With r²SCAN+rVV10 with HSE06 band edges, we obtain for a Ho dopant on a Ca site (Ho$_{Ca}$) in CaZn$_2$Sb$_2$ (calcium zinc antimonide) (P$\bar{3}$m1) (remark: further charges may be stable; 4f levels left out) a (+/0) defect level above the top of the valence band of 0.50 eV and a (+/0) defect level below the bottom of the conduction band of 0.01 eV.
With r²SCAN with HSE06 band edges, we obtain for Mg on Zr's site in MgZrN2 (R-3m) (remark: further charges may be stable) a (0/-) defect level above the top of the valence band of 0.01 eV, a (0/-) defect level below the bottom of the conduction band of 2.04 eV, a (-/2-) defect level above the top of the valence band of 0.02 eV and a (-/2-) defect level below the bottom of the conduction band of 2.02 eV.
Calculations on N on S's site in Mg2HgCdS4 (I-42m) with DD-RSH-CAM yield a (3+/2+) defect level above the top of the valence band of 0.94 eV, a (3+/2+) defect level below the bottom of the conduction band of 2.33 eV, a (2+/+) defect level above the top of the valence band of 1.02 eV, a (2+/+) defect level below the bottom of the conduction band of 2.25 eV, a (+/-) defect level above the top of the valence band of 1.36 eV and a (+/-) defect level below the bottom of the conduction band of 1.91 eV.
Calculations on a N dopant on a Se site (N$_{Se}$) in Cu$_3$GaAl$_2$Se$_6$ (copper gallium aluminum selenide) (C2) (site 4c at 0.08 0.38 0.67) with DD-RSH-CAM yield a (0/-) defect level above the top of the valence band of 0.96 eV and a (0/-) defect level below the bottom of the conduction band of 1.64 eV.
With r²SCAN+rVV10 with HSE06 band edges, we obtain for antisite K on the Au sublattice (K$_{Au}$) in K$_3$Au$_3$Sb$_2$ (potassium gold antimonide) (R$\bar{3}$m) a (+/0) defect level above the top of the valence band of 0.16 eV and a (+/0) defect level below the bottom of the conduction band of 1.23 eV.
Calculations on a Ti dopant on a Hf site next to a Hf-site vacancy (Ti$_{Hf}$–V$_{Hf}$) in hafnium oxide (Pca2$_1$) with HSE06 (remark: Ti_Hf–v_Hf(-4) may not be converged; Ti_Hf–v_Hf can rearrange into a lower defect) yield a (2-/4-) defect level above the top of the valence band of 1.97 eV and a (2-/4-) defect level below the bottom of the conduction band of 4.12 eV.
With DD-RSH-CAM, we obtain for a F dopant on an O site (F$_{O}$) in vanadium pentoxide (Cc) (site 4a at 0.39 0.24 0.61) (remark: further charges may be stable) a (+/0) defect level above the top of the valence band of 2.37 eV and a (+/0) defect level below the bottom of the conduction band of 1.85 eV.
With HSE06, we obtain for a F dopant on a S site (F$_{S}$) in HfSnS$_3$ (hafnium tin sulfide) (Pnma) (site 4c at 0.17 0.25 0.49) a (+/0) defect level above the top of the valence band of 1.65 eV and a (+/0) defect level below the bottom of the conduction band of 0.02 eV.
With r²SCAN with HSE06 band edges, we obtain for a Sn dopant on a Bi site (Sn$_{Bi}$) in Bi$_{10}$Mo$_3$O$_{24}$ (bismuth molybdenum oxide) (C2) (site 4c at 0.24 0.48 0.81) a (+/-) defect level above the top of the valence band of 2.11 eV and a (+/-) defect level below the bottom of the conduction band of 1.71 eV.
Calculations on Ga on In's site in amorphous In2O3 (mean over sites) with HSE06 (remark: this method failed its lab check; a learned potential made the glass; the carrier often lies away from the defect) yield a (+/0) defect level above the top of the valence band of 0.63 eV and a (+/0) defect level below the bottom of the conduction band of 1.49 eV.
Calculations on As on Si's site next to a vacancy of Ge in zinc-blende SiGe (F-43m) (an ordered alloy) with HSE06 (remark: As_Si–v_Ge(0) can rearrange into a lower defect; As_Si–v_Ge(-1) can rearrange into a lower defect) yield a (0/-) defect level above the top of the valence band of 0.39 eV and a (0/-) defect level below the bottom of the conduction band of 0.70 eV.
With r²SCAN with HSE06 band edges, we obtain for a native Ba interstitial (Ba$_{i}$) in BaTe$_4$O$_9$ (C2/c) (remark: further charges may be stable) a (2+/+) defect level above the top of the valence band of 2.54 eV and a (2+/+) defect level below the bottom of the conduction band of 1.75 eV.
Calculations on Te on Sb's site in AlSb (F-43m) with r²SCAN+rVV10 with HSE06 band edges (remark: further charges may be stable) yield a (+/-) defect level above the top of the valence band of 1.64 eV and a (+/-) defect level below the bottom of the conduction band of 0.12 eV.
With DD-RSH-CAM, we obtain for a H interstitial (H$_{i}$) in Hf$_3$SnO$_8$ (hafnium tin oxide) (P2) a (+/-) defect level above the top of the valence band of 5.69 eV and a (+/-) defect level below the bottom of the conduction band of 1.12 eV.
With HSE06, we obtain for interstitial H in AgCuS (Pnma) a (+/-) defect level above the top of the valence band of 0.59 eV and a (+/-) defect level below the bottom of the conduction band of 0.63 eV.
Calculations on a C dopant on a N site (C$_{N}$) in Mg$_2$SnGeN$_4$ (Pmn2$_1$) (site 4b at 0.23 0.82 0.11) with DD-RSH-CAM yield a (3+/2+) defect level above the top of the valence band of 0.66 eV, a (3+/2+) defect level below the bottom of the conduction band of 2.63 eV, a (0/-) defect level above the top of the valence band of 2.32 eV and a (0/-) defect level below the bottom of the conduction band of 0.97 eV.
With r²SCAN with HSE06 band edges, we obtain for an Al-site vacancy (V$_{Al}$) in ScAlN$_2$ (scandium aluminum nitride) (Pmc2$_1$) a (3+/+) defect level above the top of the valence band of 0.95 eV, a (3+/+) defect level below the bottom of the conduction band of 3.27 eV, a (+/0) defect level above the top of the valence band of 1.42 eV, a (+/0) defect level below the bottom of the conduction band of 2.80 eV, a (2-/3-) defect level above the top of the valence band of 1.98 eV and a (2-/3-) defect level below the bottom of the conduction band of 2.25 eV.
Calculations on an In-site vacancy (V$_{In}$) in indium niobate (C2/m) with HSE06 (remark: further charges may be stable) yield a (2+/+) defect level above the top of the valence band of 1.08 eV, a (2+/+) defect level below the bottom of the conduction band of 3.98 eV, a (+/3-) defect level above the top of the valence band of 1.79 eV and a (+/3-) defect level below the bottom of the conduction band of 3.26 eV.
Calculations on a H interstitial (H$_{i}$) in calcium oxalate (Pmna) with r²SCAN with HSE06 band edges yield a (+/0) defect level above the top of the valence band of 3.14 eV, a (+/0) defect level below the bottom of the conduction band of 1.79 eV, a (0/-) defect level above the top of the valence band of 3.30 eV and a (0/-) defect level below the bottom of the conduction band of 1.63 eV.
With HSE06, we obtain for a W dopant on a Nb site (W$_{Nb}$) in Sr$_2$NbN$_3$ (strontium niobium nitride) (C2/c) a (+/0) defect level above the top of the valence band of 2.76 eV, a (+/0) defect level below the bottom of the conduction band of 0.60 eV, a (0/-) defect level above the top of the valence band of 3.17 eV and a (0/-) defect level below the bottom of the conduction band of 0.19 eV.
Calculations on a native Sc interstitial (Sc$_{i}$) in scandium carbodiimide (R$\bar{3}$c) with r²SCAN with HSE06 band edges (remark: further charges may be stable) yield a (3+/2+) defect level above the top of the valence band of 2.71 eV, a (3+/2+) defect level below the bottom of the conduction band of 1.95 eV, a (2+/+) defect level above the top of the valence band of 2.81 eV, a (2+/+) defect level below the bottom of the conduction band of 1.86 eV, a (+/-) defect level above the top of the valence band of 3.74 eV and a (+/-) defect level below the bottom of the conduction band of 0.93 eV.
With HSE06, we obtain for S on F's site in Sr2NF (Fd-3m) (remark: further charges may be stable) a (0/-) defect level above the top of the valence band of 0.57 eV and a (0/-) defect level below the bottom of the conduction band of 1.87 eV.
Calculations on a H-site vacancy (V$_{H}$) in C$_{20}$H$_{14}$O$_2$ (P$\bar{1}$) (site 2i at 0.46 0.85 0.29) with HSE06 yield a (+/0) defect level above the top of the valence band of 1.01 eV, a (+/0) defect level below the bottom of the conduction band of 2.57 eV, a (0/-) defect level above the top of the valence band of 3.24 eV and a (0/-) defect level below the bottom of the conduction band of 0.34 eV.
With HSE06, we obtain for a native Mg interstitial (Mg$_{i}$) in Mg$_4$P$_6$N$_{12}$S (I$\bar{4}$3m) (remark: further charges may be stable) a (2+/+) defect level above the top of the valence band of 4.57 eV, a (2+/+) defect level below the bottom of the conduction band of 1.79 eV, a (+/0) defect level above the top of the valence band of 4.90 eV and a (+/0) defect level below the bottom of the conduction band of 1.45 eV.